bronze-phase titanium(IV) oxide by HSE06+BSE -> binding energy of the lowest direct exciton 0.534 eV, energy of the lowest bright exciton 4.032 eV, refractive index at 589 nm with excitons 2.454 [experiment: TiO2 (anatase, I41/amd): refractive index 2.52; TiO2 (rutile, P42/mnm): exciton binding energy 4 meV (1.6 K, approximate, 1s exciton peak below main edge, wavelength-modulated optical absorption)]
Pt₃AuZn₄ in P4/mmm by PBEsol -> elastic constant C33 208.6 GPa, elastic constant C44 67.90 GPa, Poisson's ratio (Hill average) 0.359, longitudinal speed of sound in a polycrystal 4.125 km/s, transverse speed of sound in a polycrystal 1.933 km/s, elastic Debye temperature 266.9 K